Q: What does r2SCAN+U give for braunite (Mn7SiO12)?
A: The vibrational entropy (50 K) is 14 J/(mol K), the vibrational entropy (100 K) is 66 J/(mol K), the vibrational entropy (200 K) is 210 J/(mol K), the vibrational entropy (298 K) is 342 J/(mol K), the vibrational entropy (600 K) is 634 J/(mol K) and the vibrational entropy (1000 K) is 876 J/(mol K).
Experimentally, it has a standard entropy of 416.4 J/(mol K) (braunite, 298.15 K).

Task: estimate the r2SCAN+rVV10 result for Li2Te2O5 in #14.
Answer: vibrational entropy (50 K) 17.1 J/(mol K), vibrational entropy (100 K) 51.3 J/(mol K), vibrational entropy (200 K) 123.3 J/(mol K), vibrational entropy (298 K) 185.4 J/(mol K), vibrational entropy (600 K) 320.4 J/(mol K) and vibrational entropy (1000 K) 429.3 J/(mol K)

Q: What does r2SCAN give for NbCoSn in F-43m?
A: The vibrational entropy (50 K) is 5.4 J/(mol K), the vibrational entropy (100 K) is 24.0 J/(mol K), the vibrational entropy (200 K) is 60.9 J/(mol K), the vibrational entropy (298 K) is 87.3 J/(mol K), the vibrational entropy (600 K) is 137.4 J/(mol K) and the vibrational entropy (1000 K) is 175.2 J/(mol K).

Task: estimate the r2SCAN result for KCaBe2(BO3)2F in #163.
Answer: vibrational entropy (50 K) 9 J/(mol K), vibrational entropy (100 K) 43 J/(mol K), vibrational entropy (200 K) 122 J/(mol K), vibrational entropy (298 K) 192 J/(mol K), vibrational entropy (600 K) 360 J/(mol K) and vibrational entropy (1000 K) 508 J/(mol K)

Task: estimate the r2SCAN result for NdAlGe2O7 in P21/c.
Answer: vibrational entropy (50 K) 10 J/(mol K), vibrational entropy (100 K) 44 J/(mol K), vibrational entropy (200 K) 122 J/(mol K), vibrational entropy (298 K) 192 J/(mol K), vibrational entropy (600 K) 349 J/(mol K) and vibrational entropy (1000 K) 480 J/(mol K)

Task: estimate the r2SCAN result for MAX-phase Nb2GaC.
Answer: vibrational entropy (50 K) 6.4 J/(mol K), vibrational entropy (100 K) 27.2 J/(mol K), vibrational entropy (200 K) 67.2 J/(mol K), vibrational entropy (298 K) 98.0 J/(mol K), vibrational entropy (600 K) 160.4 J/(mol K) and vibrational entropy (1000 K) 209.6 J/(mol K)

Q: What does r2SCAN+U give for Ca2MnZrO6 in P21/c?
A: The vibrational entropy (50 K) is 6 J/(mol K), the vibrational entropy (100 K) is 36 J/(mol K), the vibrational entropy (200 K) is 113 J/(mol K), the vibrational entropy (298 K) is 183 J/(mol K), the vibrational entropy (600 K) is 334 J/(mol K) and the vibrational entropy (1000 K) is 456 J/(mol K).

Task: estimate the r2SCAN result for MoZn7 in #225.
Answer: vibrational entropy (50 K) 32.8 J/(mol K), vibrational entropy (100 K) 106.4 J/(mol K), vibrational entropy (200 K) 220.8 J/(mol K), vibrational entropy (298 K) 295.2 J/(mol K), vibrational entropy (600 K) 431.2 J/(mol K) and vibrational entropy (1000 K) 532.8 J/(mol K)

Q: What does r2SCAN+rVV10 give for C14H26CoO6 in #2?
A: The vibrational entropy (50 K) is 47 J/(mol K), the vibrational entropy (100 K) is 146 J/(mol K), the vibrational entropy (200 K) is 334 J/(mol K), the vibrational entropy (298 K) is 484 J/(mol K), the vibrational entropy (600 K) is 874 J/(mol K) and the vibrational entropy (1000 K) is 1274 J/(mol K).

Q: What does r2SCAN+rVV10 give for Sr3Al2As4 in #15?
A: The vibrational entropy (50 K) is 37.8 J/(mol K), the vibrational entropy (100 K) is 114.3 J/(mol K), the vibrational entropy (200 K) is 234.0 J/(mol K), the vibrational entropy (298 K) is 315.9 J/(mol K), the vibrational entropy (600 K) is 467.1 J/(mol K) and the vibrational entropy (1000 K) is 580.5 J/(mol K).

Task: estimate the r2SCAN result for α-B in #166.
Answer: vibrational entropy (50 K) 0.0 J/(mol K), vibrational entropy (100 K) 0.3 J/(mol K), vibrational entropy (200 K) 2.2 J/(mol K), vibrational entropy (298 K) 5.3 J/(mol K), vibrational entropy (600 K) 16.1 J/(mol K) and vibrational entropy (1000 K) 27.0 J/(mol K)
In the lab, B (β-rhombohedral, R-3m) shows a standard entropy of 5.86 J/(mol K) (298 K).

Task: estimate the r2SCAN result for YCoSi2 in #63.
Answer: vibrational entropy (50 K) 6.4 J/(mol K), vibrational entropy (100 K) 27.6 J/(mol K), vibrational entropy (200 K) 71.6 J/(mol K), vibrational entropy (298 K) 104.8 J/(mol K), vibrational entropy (600 K) 170.4 J/(mol K) and vibrational entropy (1000 K) 220.4 J/(mol K)

Q: What does r2SCAN+rVV10 give for stannite Cu2CdSnTe4?
A: The vibrational entropy (50 K) is 64.8 J/(mol K), the vibrational entropy (100 K) is 152.8 J/(mol K), the vibrational entropy (200 K) is 272.8 J/(mol K), the vibrational entropy (298 K) is 348.8 J/(mol K), the vibrational entropy (600 K) is 486.4 J/(mol K) and the vibrational entropy (1000 K) is 588.0 J/(mol K).

Q: What does r2SCAN+rVV10 give for InSbTe2 in #160?
A: The vibrational entropy (50 K) is 49.2 J/(mol K), the vibrational entropy (100 K) is 104.8 J/(mol K), the vibrational entropy (200 K) is 170.0 J/(mol K), the vibrational entropy (298 K) is 209.2 J/(mol K), the vibrational entropy (600 K) is 278.4 J/(mol K) and the vibrational entropy (1000 K) is 329.6 J/(mol K).

Q: What does r2SCAN give for NaTmS2 in R-3m?
A: The vibrational entropy (50 K) is 11.6 J/(mol K), the vibrational entropy (100 K) is 39.6 J/(mol K), the vibrational entropy (200 K) is 90.4 J/(mol K), the vibrational entropy (298 K) is 126.0 J/(mol K), the vibrational entropy (600 K) is 193.2 J/(mol K) and the vibrational entropy (1000 K) is 243.6 J/(mol K).

Q: What does r2SCAN give for La4Bi2O9 in #1?
A: The vibrational entropy (50 K) is 51 J/(mol K), the vibrational entropy (100 K) is 141 J/(mol K), the vibrational entropy (200 K) is 298 J/(mol K), the vibrational entropy (298 K) is 418 J/(mol K), the vibrational entropy (600 K) is 658 J/(mol K) and the vibrational entropy (1000 K) is 846 J/(mol K).